{"compound": "CsCrP2Se2S5", "space_group": "C2", "method": "r2SCAN+rVV10", "magnetic moment [μB per atom]": 0.00}